First-principles data

Compound & Symmetry & System & Functional & Remark & Result \\
\hline
Na5LiCo2(CO3)2(PO4)2 & P1 & - & r²SCAN+U & - & first-neighbor distance r(C–O) 1.28 angstrom; first-neighbor distance r(P–O) 1.53 angstrom; first-neighbor distance r(Co–O) 2.03 angstrom; first-neighbor distance r(Li–O) 2.04 angstrom; first-neighbor distance r(Na–O) 2.25 angstrom \\
Rh2PdSb & P4/mmm & - & DFT-r2SCAN & - & cell volume per atom 15 Å^3/atom \\
CdHg2Zn2Te5 & I-4m2 & - & MACE-MPA-0 (machine-learned potential) & - & incompressibility 38 GPa \\
Hf3N4 & Fd-3m & - & DFT-r2SCAN & - & splitting of the top two valence bands 0.00 eV \\
Mn5Pt & P-62m & - & DFT-r2SCAN & - & cell volume per atom 11 Å^3/atom \\
Al2GeO5 & Pnnm & - & DFT-r2SCAN & - & oxygen 2p occupation number per atom 5.1; occupied O 2p band center relative to the valence band maximum -2.81 eV \\
Cs4MnAs2S8 & P-1 & - & r²SCAN+rVV10 & - & average spin moment ms per Mn site including the moments it induces 5 Bohr magnetons \\
MgHfZn6 & Amm2 & - & DFT-r2SCAN & - & ρ × λ (worst axis) 19.8 ×10⁻¹⁶ Ω m² \\
MnCrTa2N2 & P4mm & - & DFT-PBEsol & - & incompressibility 325 GPa \\
Dy3Fe2Si3 & Cmcm & (001) surface, ending in DySi over Dy & DFT-r2SCAN & - & workfunction 3.0 eV \\
Mg3Y3PtSi2 & P-62m & neutral Si interstitial, 27-atom cell & rev-vdW-DF2 & - & electronic density of states near the Fermi level (within about 0.4 eV) 0.398 states/eV per atom \\
RbSmO2 & R-3m & Vac_O & r²SCAN with HSE06 band edges & further charges may be stable & E_ZPL (hole capture, initial charge +1) 2.68 eV; E_rel (h⁺ capture at q = +1) 0.75 eV; mean phonon energy ħω for hole capture at q = +1 43 meV; Huang–Rhys factor S (lower bound, hole capture, q = +1) 17.6; ΔEb (classical, nonradiative hole capture, q = +1) 1.23 eV; luminescence band maximum for radiative capture of a hole by the defect with charge +1 1.93 eV \\